Computed values

HfNb2CN2 [C2/m] by WC => calculated band gap 0.00 eV
CuTcOCl3 [Pmmn] by r2SCAN+rVV10 => calculated band gap 0.00 eV
TiSi3O8 [P-4m2, no. 115], P = 6 GPa by SCAN => calculated band gap 4.87 eV
CdSnS3 [R-3] by hybrid DFT (HSE06) => calculated band gap 1.43 eV
Ni2H3AsO6 [Cm] by r2SCAN+rVV10 => calculated band gap 2.83 eV
BaCu4S3 [Cmcm] by hybrid DFT (HSE06) => calculated band gap 0.83 eV
Cs2CeF6 [P-3m1, no. 164] by hybrid DFT (HSE06) => calculated band gap 5.46 eV
half-Heusler hafnium nickel stannide [F-43m, no. 216], biaxial ε∥ = +1.2%, (001) plane by hybrid DFT (HSE06) => calculated band gap 0.40 eV [lab value: HfNiSn (half-Heusler, F-43m): band gap = 0.22 eV (approximate, undoped)]
Cs3Sb [P63/mmc] by HSE06@PBE => calculated band gap 0.57 eV [lab value: Cs3Sb (phase not stated): band gap = 1.6 eV (direct)]
KMgBr3 [Pm-3m] by hybrid DFT (HSE06) => calculated band gap 4.05 eV
La3CuSiS7 [P63, no. 173] by r2SCANh => calculated band gap 2.64 eV
RaBa3Ta2O9 [P3, no. 143] by DFT-PBEsol => calculated band gap 3.57 eV
B3 zinc monoxide, P = 1.5 GPa by DFT-PBEsol => calculated band gap 0.63 eV [lab value: ZnO (zinc blende, F-43m) at ambient pressure: band gap = 3.27 eV]
BaAu2GeS4 [I222, no. 23] by hybrid DFT (HSE06) => calculated band gap 1.55 eV
Ga3P2As [I-4m2, no. 119] by r2SCAN+rVV10 => calculated band gap 1.67 eV
Ca3EuO4 [Pm-3m] by DFT (r2SCAN) => calculated band gap 0.00 eV
SrZnSi3 [I4mm, no. 107] by LDA+SOC => calculated band gap 0.00 eV
GaSb2 [Pa-3, no. 205] by DFT (LDA) => calculated band gap 0.00 eV
MgZn4Te5 [R3m, no. 160] by RPBE => calculated band gap 1.50 eV
RbY(TeO3)2 [P21/c, no. 14] by hybrid DFT (HSE06) => calculated band gap 4.75 eV
rock-salt calcium monoselenide by PBEsol+D3 => calculated band gap 2.04 eV [lab value: band gap = 3.85 eV (NaCl structure, 2 K, indirect, X-Gamma)]
AgCu2Sn [P-6m2, no. 187] by DFT-PBEsol => calculated band gap 0.00 eV
chalcopyrite MgSiP2 [I-42d] by hybrid DFT (HSE06) => calculated band gap 2.00 eV [lab value: band gap = 2.03 eV (chalcopyrite, 298 K, pseudodirect, E perpendicular to c, photoconductivity)]
Re3GeAs6 [R-3m, no. 166] by hybrid DFT (HSE06) => calculated band gap 1.21 eV